Task: estimate the r²SCAN+rVV10 result for Ag2ZnCoS3 [Pm].
Answer: cell volume V (Z = 10) 1227 Å³

Task: estimate the r²SCAN result for TiNb5C3 [R3].
Answer: volume of the unit cell (hexagonal axes, 27 atoms) 375.9 Å³

Q: What does DFT-LDA give for CsRbSnF6 [P3m1]?
A: The cell volume is 149.5 Å³, the number of formula units Z is 1 and the volume per atom is 16.61 Å³.

Task: estimate the rev-vdW-DF2 result for HfTeS [P-3m1].
Answer: unit-cell volume (Z = 2) 156.7 Å³

Task: estimate the r²SCAN+rVV10 result for SbTe₃ [C2/m].
Answer: volume of the unit cell (Z = 2) 250.0 Å³

Task: estimate the GGA-PBEsol result for tin silicide (SnSi₁₁) [P3m1].
Answer: unit-cell volume 252.5 Å³ and number of formula units Z 1

Task: estimate the r²SCAN result for Sr4Pb4S4Te3Se [R3m].
Answer: volume of the conventional unit cell (hexagonal axes) 1489 Å³, number of formula units Z 3 and volume per atom 31.03 Å³

Task: estimate the PET-OMat-S (machine-learned potential) result for the Cd-Al compound Cd₃Al [P-6m2].
Answer: unit cell volume 86.17 Å³, number of formula units Z 1 and volume per atom 21.54 Å³

Task: estimate the r²SCAN+rVV10 result for CaCTeO5 [Pbca].
Answer: unit cell volume 802.6 Å³ and number of formula units Z 8

Q: What does GGA-PBEsol give for CoSbTe [P2₁3]?
A: The unit cell volume is 235.3 Å³ and the number of formula units Z is 4.

Task: estimate the HSE result for MgBeMn₂Al₄Mo₃O₁₆ [P3m1].
Answer: cell volume V 271.4 Å³, number of atoms in the cell 27 and volume per atom 10.05 Å³

Task: estimate the r²SCAN+rVV10 result for lanthanum thorium carbide (LaThC) [P-3m1].
Answer: cell volume V (6 atoms) 149.2 Å³

Q: What does GGA-PBE give for hexagonal diamond Sn [P63/mmc]?
A: The conventional cell volume is 149.2 Å³ and the number of atoms in the cell is 4.

Q: What does revPBE+D3 give for FeB-type MnB [Pnma]?
A: The cell volume (Z = 4) is 64.56 Å³.

Task: estimate the r²SCAN result for barium platinum gallium oxide (Ba₅Pt₂Ga₂O₅) [I4/mmm].
Answer: unit cell volume 567.6 Å³ and number of formula units Z 2

Task: estimate the GGA-PBEsol result for TaGe2 [C2/m].
Answer: unit cell volume 208.1 Å³, number of atoms in the cell 12 and volume per atom 17.34 Å³

Task: estimate the r²SCAN result for magnesium hafnium oxide (MgHfO₃) [R3c].
Answer: volume of the unit cell (hexagonal axes) 337.4 Å³ and number of atoms in the cell 30

Q: What does MACE-MPA-0 (machine-learned potential) give for rubidium lanthanum thallium bromide (RbLaTl₂Br₆) [R3]?
A: The unit-cell volume (hexagonal axes, Z = 3) is 1340 Å³ and the volume per atom is 44.68 Å³.

Task: estimate the HISS result for PbGe₂Si₂ [R3m].
Answer: cell volume (hexagonal axes, Z = 6) 727.8 Å³

Q: What does r²SCAN give for Nb7Co6Au6Hg2Sn7 [Amm2]?
A: The unit cell volume is 1001 Å³ and the number of formula units Z is 2.

Task: estimate the PET-OMAD-S (machine-learned potential) result for PdCuAu3 [Cm].
Answer: volume of the conventional unit cell (Z = 2) 154.0 Å³ and volume per atom 15.40 Å³

Task: estimate the HSE06+D3 result for barium iodide (BaI₂) [I4/mmm].
Answer: volume of the unit cell (Z = 2) 281.5 Å³

Task: estimate the r²SCAN+rVV10 result for tantalum iridium antimonide (Ta₉IrSb₂) [P-3c1].
Answer: unit cell volume 426.2 Å³, number of formula units Z 2 and volume per atom 17.76 Å³

Q: What does r²SCAN give for FeNi₄SiTe₂ [R3m]?
A: The cell volume V (hexagonal axes) is 408.5 Å³ and the number of formula units Z is 3.

Q: What does Stillinger-Weber (force field) give for ordered ZnS₀.₂₅Te₀.₇₅ [I-42m]?
A: The unit cell volume (16 atoms) is 416.9 Å³.

Q: What does r²SCAN give for V2WMo2 [R-3m]?
A: The unit cell volume (hexagonal axes, Z = 3) is 219.9 Å³.

Q: What does GGA-PBEsol give for ZrSnSiGeO₈ [Pmmm]?
A: The unit cell volume (12 atoms) is 128.7 Å³.

Task: estimate the r²SCAN result for the La-Ni-In compound La₃NiIn₅ [P-62m].
Answer: volume of the unit cell (9 atoms) 238.8 Å³

Task: estimate the r²SCAN+SOC result for cubic perovskite KTaO₃.
Answer: unit cell volume 63.47 Å³ and number of atoms in the cell 5

Task: estimate the PET-MAD-S 1.6 (machine-learned potential) result for ordered Mg₀.₂₅Zn₀.₇₅S [I-42m].
Answer: conventional cell volume 325.1 Å³ and number of atoms in the cell 16

Q: What does rev-vdW-DF2 give for PoTeSe [Pmn21]?
A: The volume of the conventional unit cell (Z = 2) is 210.7 Å³.

Task: estimate the PET-OMat-S (machine-learned potential) result for VPtTe4 [P2/m].
Answer: unit-cell volume 160.7 Å³ and number of atoms in the cell 6